Compound, Space group, Case, Theory, Remark, Result
C22H10F6, P21/c, -, r2SCAN+rVV10, -, number of 2p electrons per carbon atom in filled states 2.6; C 2p-band center vs. VBM (occupied states) -5.35 eV; number of 1s electrons per hydrogen atom in filled states 0.7; H 1s-band center vs. VBM (occupied states) -6.15 eV; number of 2p electrons per fluorine atom in filled states 5.0; F 2p-band center vs. VBM (occupied states) -7.11 eV
"ZnGeAs2(100) [I-42d]/AlInP2(001) [P-4m2] [zincblende (100)] heterointerface, lattice match 3", -, -, r2SCAN+rVV10 with HSE06 band edges, not checked against measurements, E_v(ZnGeAs2) - E_v(AlInP2) 0.81 eV; E_c(ZnGeAs2) - E_c(AlInP2) -0.35 eV
intermetallic Ti3Fe2Ga3, #189, -, DFT (r2SCAN), -, ε_2 at 3 eV excluding the intraband (Drude) term 19; ε_2 at 5 eV excluding the intraband (Drude) term 10
MgVGe (magnesium vanadium germanide), #129, at 4 GPa, DFT (r2SCAN), -, cell length a 3.777 Å; cell length c 6.728 Å; mass per unit volume 5.117 g/cm³; ⟨d_NN⟩ 2.605 Å
CaZn2Sb2 (calcium zinc antimonide), #164, "point defect La_Ca, growth conditions giving the lowest defect formation energy", r2SCAN+rVV10 with HSE06 band edges, further charges may be stable, formation energy (E_F = E_g/2) 0.51 eV
CaCdSi2O6, #2, -, DFT (r2SCAN), -, m_e* at 9° from [11−1] 0.46 m_0; m_e* at 16° from [101] 0.48 m_0; m_e* at 10° from [1−1−1] 0.52 m_0
Ca2Pd2Al3, C2/m, -, DFT (r2SCAN), -, mean Bader charge on calcium atoms 1.36 e; mean Bader charge on palladium atoms -2.70 e; mean Bader charge on aluminum atoms 0.89 e
TaPt3, P63/mmc, -, DFT (r2SCAN), -, N_5d(E_F) of Ta in states/(eV·Ta atom) 0.76; N_5d(E_F) of Pt in states/(eV·Pt atom) 0.24
Heusler Pd2HfAl, -, -, revPBE+D3, -, formation energy per atom -0.80 eV/atom
In8PbSn2, I4/mmm, -, DFT (r2SCAN), -, mean atomic volume 27.0 Å³/atom
SrLa2SnO6, R-3, -, DFT (r2SCAN), -, formation energy relative to the convex hull 71 meV atom⁻¹; cohesive energy 6.01 eV/atom; mass per unit volume 6.16 g/cm³; formation enthalpy with spin-orbit coupling -3.009 eV/atom
MgPbS2 (magnesium lead sulfide), #12, "(100) surface, slab thickness = 22.5 Å", mBEEF, -, VBM depth below vacuum 4.71 eV
Ca2GeSe4, #62, -, r2SCAN+rVV10, -, shortest Ge–Se distance 2.33 Å; shortest Ca–Se distance 2.89 Å
ZnGa4Sn, C2/m, -, DFT (r2SCAN), -, ε_2 at 3 eV excluding the intraband (Drude) term 11; ε_2 at 5 eV excluding the intraband (Drude) term 2.3
Rb2K2HgSb2 (rubidium potassium mercury antimonide), #166, -, r2SCAN+rVV10, -, electron eff. mass (ab plane) 0.33 m_0; electron effective mass along [001] 0.20 m_0
Zr3GeO8, #215, -, DFT (r2SCAN), -, highest principal lattice thermal conductivity (LTC) at room temperature from an r2SCAN phonon BTE calculation 7.63 W/m·K
HfCuAu, P4/mmm, -, DFT (r2SCAN), -, copper electric field gradient (EFG) asymmetry parameter 0.00
Y2Ni2Pt, Immm, -, DFT (r2SCAN), -, second-order elastic constant C11 185 GPa; second-order elastic constant C12 127 GPa; second-order elastic constant C13 80.1 GPa; second-order elastic constant C22 150 GPa; second-order elastic constant C23 100 GPa; second-order elastic constant C33 153 GPa
intermetallic PtCu4Zn3, #51, -, DFT (r2SCAN), -, "ε_1 at 633 nm -16; optical dielectric constant (imaginary part, 633 nm) 9.9"
"non-crystalline SiNH (atomic ratio Si:N:H = 65:16:19, 2.004 g/cm3)", -, -, r2SCAN+rVV10, a learned potential made the glass, modulus of elasticity 83.105 GPa; mean coordination 3.755; average bond distance 2.179 Å; formation energy per atom -0.077 eV/atom; pressure -2.411 GPa
Na2LiAsS4, #121, -, DFT (r2SCAN), -, formation energy per atom -0.92 eV/atom
SrCrNpO6 (strontium chromium neptunium oxide), #163, -, hybrid DFT (HSE06), -, computed bandgap energy 2.34 eV
CsFeO2 (cesium iron oxide), #122, -, r2SCAN+U, -, net spin moment 0.00 μB/atom
Zr2CSe, #166, -, DFT (r2SCAN), -, unscreened free-electron (Drude) plasma energy 2.54 eV; minimum unscreened ħω_p over polarizations 0.94 eV; lowest bulk plasmon energy 19.65 eV; solar absorptance α_s (opaque) 50 %; T_vis of a 10 nm film 47 %; energy width ΔE of the hyperbolic window 0.40 eV
Fe3Ir4Si (iron iridium silicide), #139, -, optB86b-vdW, not the ground state, computed bandgap energy 0.00 eV
Cu3AsSe2S2, #5, -, DFT (r2SCAN), -, square root of the per-axis mean-square displacement (MSD) of Cu at 0 K 0.052 Å; square root of the per-axis mean-square displacement (MSD) of As at 0 K 0.041 Å; square root of the per-axis mean-square displacement (MSD) of Se at 0 K 0.043 Å; square root of the per-axis mean-square displacement (MSD) of S at 0 K 0.052 Å
Ba2N, R-3m, -, r2SCAN+rVV10, -, monolayer strain on release from the crystal -1.2 %; stacking period per layer in the parent crystal 7.59 Å; closest interlayer contact distance 5.15 Å
AgHg2InTe4 (silver mercury indium telluride), #121, electron transport, HSE06 + spin-orbit coupling, -, "Seebeck coefficient (1e+18 cm⁻³ doping, 600 K) -172 μV/K; Seebeck coefficient (1e+19 cm⁻³ doping, 600 K) -77 μV/K"
Ba3Tb2O5Cl2, #139, p-type carriers, r2SCAN + spin-orbit coupling, -, highest power factor normalised by the relaxation time at room temperature 7.1 ×10¹⁰ W/(m K² s); highest power factor normalised by the relaxation time at 600 K 28 ×10¹⁰ W/(m K² s); highest power factor normalised by the relaxation time at 900 K 46 ×10¹⁰ W/(m K² s)
YMnW2O8 (yttrium manganese tungsten oxide), #2, -, r2SCAN+U, -, Pugh ratio (K/G) 2.67; longitudinal speed of sound 5.35 km s⁻¹; speed of sound (transverse waves) 2.67 km s⁻¹; mean acoustic wave velocity 3.00 km s⁻¹; Debye temperature 388 K; minimum lattice thermal conductivity 1.1 W/m·K
Fr2NpO3, Cmc21, -, r2SCAN+U, -, local magnetic moment on Np 2.34 Bohr magnetons
orthorhombic CrVO4, -, "(001) surface, outermost layer half a layer of Cr, subsurface O", r2SCAN+U, -, E_SS − E_V (filled surface states) 0.20 eV; E_CBM − E_SS (lowest unoccupied surface state) 0.33 eV; half the trace of the surface stress tensor (tensile positive) 0.1 N/m